orthorhombic Y3Ni [Cmcm, no. 63] by DFT (PBEsol) -> unit-cell volume 402.9 Å³, number of atoms in the cell 16
β-ZrNiH [Cmcm, no. 63] by r2SCAN meta-GGA -> unit-cell volume (12 atoms) 137.4 Å³